crystal  symmetry  case  method  result
Sc5AsSe5  C2/m  -  r2SCAN with the coupling to phonons  linear specific heat coefficient γel (r2SCAN, incl. any SOC correction) 10.93 mJ/(mol K²)
Nb2NiSi2  C2/m  spin-orbit: if heavy  r2SCAN with the coupling to phonons  linear specific heat coefficient γel (r2SCAN, incl. any SOC correction) 1.90 mJ/(mol K²)
Zr5Ge3  P63/mcm  -  r2SCAN with the coupling to phonons  linear specific heat coefficient γel (r2SCAN, incl. any SOC correction) 9.37 mJ/(mol K²)
Sc3SeS2  P-3m1  spin-orbit: if heavy  r2SCAN with the coupling to phonons  linear specific heat coefficient γel (r2SCAN, incl. any SOC correction) 13.21 mJ/(mol K²)
Sc4GeS3  R-3m  spin-orbit: if heavy  r2SCAN with the coupling to phonons  linear specific heat coefficient γel (r2SCAN, incl. any SOC correction) 10.67 mJ/(mol K²)
Ba4Nb3O10  I4/mmm  -  r2SCAN with the coupling to phonons  linear specific heat coefficient γel (r2SCAN, incl. any SOC correction) 12.31 mJ/(mol K²)
Y2RhSi  Amm2  -  r2SCAN with the coupling to phonons  linear specific heat coefficient γel (r2SCAN, incl. any SOC correction) 7.80 mJ/(mol K²)
LaAu4Sn12  Im-3  -  Eliashberg theory (on r2SCAN's linear response, with PBEsol's spin-orbit correction)  linear specific heat coefficient γel (r2SCAN, incl. any SOC correction) 16.63 mJ/(mol K²); anisotropic Eliashberg Tc (r2SCAN, with any spin-orbit correction) 0.2 K; electron-phonon coupling parameter λel-ph 0.42; superconducting critical temperature Tc from the isotropic Eliashberg equations 0.2 K; defect-free London length λL calculated with r2SCAN, including the spin-orbit correction if any 91 nm; ξ0 (clean limit, r2SCAN + any SOC correction) 2639 nm
BaPt  P63/mmc  -  Eliashberg theory (on r2SCAN's linear response, with PBEsol's spin-orbit correction)  linear specific heat coefficient γel (r2SCAN, incl. any SOC correction) 1.29 mJ/(mol K²); anisotropic Eliashberg Tc (r2SCAN, with any spin-orbit correction) 0.0 K; electron-phonon coupling parameter λel-ph 0.14; superconducting critical temperature Tc from the isotropic Eliashberg equations 0.0 K; λ⟨ω²⟩ (r2SCAN, with any SOC correction) 10 meV²; Allen-Dynes logarithmic average frequency ωln (r2SCAN, any SOC correction included) 7.5 meV
CaNi4In6  P-6m2  spin-orbit: if heavy  r2SCAN with the coupling to phonons  linear specific heat coefficient γel (r2SCAN, incl. any SOC correction) 11.69 mJ/(mol K²)
SnSbTe3  R3m  -  Eliashberg theory (on r2SCAN's linear response, with PBEsol's spin-orbit correction)  linear specific heat coefficient γel (r2SCAN, incl. any SOC correction) 11.31 mJ/(mol K²); anisotropic Eliashberg Tc (r2SCAN, with any spin-orbit correction) 2.6 K; electron-phonon coupling parameter λel-ph 0.78; superconducting critical temperature Tc from the isotropic Eliashberg equations 2.5 K; spread of the SC gap Δ(k) over the FS (r2SCAN, incl. any SOC correction) 40 %; defect-free London length λL calculated with r2SCAN, including the spin-orbit correction if any 100 nm
Pd3S2  R32  spin-orbit: if heavy  r2SCAN with the coupling to phonons  linear specific heat coefficient γel (r2SCAN, incl. any SOC correction) 5.33 mJ/(mol K²)
Ca3Au4  R-3  -  Eliashberg theory (on r2SCAN's linear response, with PBEsol's spin-orbit correction)  linear specific heat coefficient γel (r2SCAN, incl. any SOC correction) 7.94 mJ/(mol K²); anisotropic Eliashberg Tc (r2SCAN, with any spin-orbit correction) 0.0 K; electron-phonon coupling parameter λel-ph 0.33; superconducting critical temperature Tc from the isotropic Eliashberg equations 0.0 K; λ⟨ω²⟩ (r2SCAN, with any SOC correction) 34 meV²; Allen-Dynes logarithmic average frequency ωln (r2SCAN, any SOC correction included) 6.9 meV
Y2Tc3Si  P63/mmc  spin-orbit: if heavy  r2SCAN with the coupling to phonons  linear specific heat coefficient γel (r2SCAN, incl. any SOC correction) 13.35 mJ/(mol K²)
indium antimony telluride  Immm  -  Eliashberg theory (on r2SCAN's linear response, with PBEsol's spin-orbit correction)  linear specific heat coefficient γel (r2SCAN, incl. any SOC correction) 5.75 mJ/(mol K²); anisotropic Eliashberg Tc (r2SCAN, with any spin-orbit correction) 0.4 K; electron-phonon coupling parameter λel-ph 0.45; Tc from the isotropic Eliashberg equations using r2SCAN with any SOC correction applied 0.4 K; defect-free London length λL calculated with r2SCAN, including the spin-orbit correction if any 42 nm; ξ0 (clean limit, r2SCAN + any SOC correction) 2834 nm
Na2Sr3Pd  Cmmm  -  r2SCAN with the coupling to phonons  linear specific heat coefficient γel (r2SCAN, incl. any SOC correction) 8.60 mJ/(mol K²)